First-principles data

DFT-r2SCAN predicts that Au7 Pt2 (No. 189) has an energy above the convex hull of 68 meV atom⁻¹, a cohesive energy per atom of 3.86 eV/atom, a Fermi-level density of states of 0.36 per eV per atom, a bare Sommerfeld coefficient of 7.65 mJ/(mol K²), a crystallographic density D_x of 19.01 g/cc and a formation energy with SOC of 0.067 eV/atom.
DFT-r2SCAN gives Al1 La3 Pt8 (No. 160) an energy above the convex hull of 111 meV atom⁻¹, a cohesive energy per atom of 6.10 eV/atom, a Fermi-level density of states of 0.62 per eV per atom, a bare Sommerfeld coefficient of 17.5 mJ/(mol K²), a crystallographic density D_x of 14.11 g/cc and a formation energy with SOC of -0.999 eV/atom.
DFT-r2SCAN gives Ga5 In1 Sc6 (No. 71) an energy above the convex hull of 64 meV atom⁻¹, a cohesive energy per atom of 3.99 eV/atom, a Fermi-level density of states of 0.44 per eV per atom, a bare Sommerfeld coefficient of 12.6 mJ/(mol K²) and a crystallographic density D_x of 5.27 g/cc.
DFT-r2SCAN predicts that Co3 Sc1 Si2 (No. 12) has an energy above the convex hull of 52 meV atom⁻¹, a cohesive energy per atom of 5.14 eV/atom, a Fermi-level density of states of 0.42 per eV per atom, a bare Sommerfeld coefficient of 6.00 mJ/(mol K²) and a crystallographic density D_x of 6.00 g/cc.
r²SCAN+U gives Eu1 F6 W1 (No. 12) an energy above the convex hull of 46 meV atom⁻¹, a Fermi-level density of states of 0.78 per eV per atom, a bare Sommerfeld coefficient of 14.64 mJ/(mol K²), a crystallographic density D_x of 4.63 g/cc and a N(E_F) including spin-orbit coupling of 0.86 per eV per atom.
DFT-r2SCAN gives Cu1 Ge3 Ir4 Y2 (No. 115) an energy above the convex hull of 49 meV atom⁻¹, a cohesive energy per atom of 5.98 eV/atom, a Fermi-level density of states of 0.51 per eV per atom, a bare Sommerfeld coefficient of 12.1 mJ/(mol K²), a crystallographic density D_x of 11.69 g/cc and a formation energy with SOC of -0.736 eV/atom.
DFT-r2SCAN predicts that Ni2 Sb1 Sn1 (No. 187) has an energy above the convex hull of 0.0 meV atom⁻¹, a cohesive energy per atom of 4.03 eV/atom, a Fermi-level density of states of 0.49 per eV per atom, a bare Sommerfeld coefficient of 4.60 mJ/(mol K²), a crystallographic density D_x of 8.74 g/cc and a formation energy with SOC of -0.252 eV/atom.
DFT-r2SCAN gives Ga1 Mg1 Zn1 (No. 187) an energy above the convex hull of 46 meV atom⁻¹, a cohesive energy per atom of 2.12 eV/atom, a Fermi-level density of states of 0.28 per eV per atom, a bare Sommerfeld coefficient of 1.98 mJ/(mol K²) and a crystallographic density D_x of 5.06 g/cc.
DFT-r2SCAN predicts that Fe1 Se1 Te1 (No. 31) has an energy above the convex hull of 114 meV atom⁻¹, a cohesive energy per atom of 3.32 eV/atom, a Fermi-level density of states of 0.31 per eV per atom, a bare Sommerfeld coefficient of 2.16 mJ/(mol K²), a crystallographic density D_x of 6.51 g/cc and a formation energy with SOC of -0.158 eV/atom.
DFT-r2SCAN gives La12Ni6Ag (Im-3) an energy above the convex hull of 0.0 meV atom⁻¹, a cohesive energy per atom of 4.33 eV/atom, a Fermi-level density of states of 0.94 per eV per atom, a bare Sommerfeld coefficient of 42.2 mJ/(mol K²) and a crystallographic density D_x of 6.76 g/cc.
DFT-r2SCAN predicts that Ir5 Mn1 Nb2 (No. 38) has an energy above the convex hull of 7 meV atom⁻¹, a cohesive energy per atom of 7.07 eV/atom, a Fermi-level density of states of 0.37 per eV per atom, a bare Sommerfeld coefficient of 7.04 mJ/(mol K²), a crystallographic density D_x of 16.83 g/cc and a formation energy with SOC of -0.606 eV/atom.
DFT-r2SCAN predicts that TiNb3Al2C2 (P3m1) has an energy above the convex hull of 9 meV atom⁻¹, a cohesive energy per atom of 6.46 eV/atom, a Fermi-level density of states of 0.38 per eV per atom, a bare Sommerfeld coefficient of 7.20 mJ/(mol K²) and a crystallographic density D_x of 5.85 g/cc.
DFT-r2SCAN predicts that Y3Co2Au (P4/mmm) has an energy above the convex hull of 41 meV atom⁻¹, a cohesive energy per atom of 4.59 eV/atom, a Fermi-level density of states of 0.46 per eV per atom, a bare Sommerfeld coefficient of 6.48 mJ/(mol K²), a crystallographic density D_x of 7.77 g/cc and a formation energy with SOC of -0.391 eV/atom.
DFT-r2SCAN predicts that Mn1 Sb1 Ti1 (No. 62) has an energy above the convex hull of 17 meV atom⁻¹, a cohesive energy per atom of 3.87 eV/atom, a Fermi-level density of states of 0.29 per eV per atom, a bare Sommerfeld coefficient of 2.04 mJ/(mol K²), a crystallographic density D_x of 6.78 g/cc and a formation energy with SOC of -0.385 eV/atom.
DFT-r2SCAN gives B2 La2 N2 Rh1 Ru1 (No. 115) an energy above the convex hull of 15 meV atom⁻¹, a cohesive energy per atom of 6.32 eV/atom, a Fermi-level density of states of 0.29 per eV per atom, a bare Sommerfeld coefficient of 5.52 mJ/(mol K²) and a crystallographic density D_x of 7.86 g/cc.
DFT-r2SCAN gives Co1 Fe2 Pd1 Pt4 (No. 99) an energy above the convex hull of 37 meV atom⁻¹, a cohesive energy per atom of 5.35 eV/atom, a Fermi-level density of states of 0.74 per eV per atom, a bare Sommerfeld coefficient of 13.92 mJ/(mol K²), a crystallographic density D_x of 15.61 g/cc and a formation energy with SOC of -0.227 eV/atom.